Formula & Symmetry & Method & Result & expt. \\
\hline
L21 Ni$_{2}$HfSn & - & PBEsol + SOC & superconducting gap Δ 0.16 meV; relative spread of the superconducting gap 55 %; London penetration depth λ$_{L}$ 60 nm; coherence length ξ 380 nm; phonon-enhanced Sommerfeld coefficient 7.0 mJ/(K² mol of formula units); density of states at the Fermi level for both spins 0.48 per eV per atom & Sommerfeld coefficient = 6.36 mJ/(mol K²) (Heusler) \\
WFe$_{5}$Si$_{4}$ & P4/mmm, tetragonal & r²SCAN & energy above the hull (EAH) 79 meV/atom; cohesive energy 5.18 eV/atom; density of states at the Fermi energy 0.23 per eV per atom; unenhanced Sommerfeld coefficient γ 5.3 mJ/(mol K²); density 8.89 g/cm3; formation enthalpy with spin-orbit coupling -0.178 eV/atom & - \\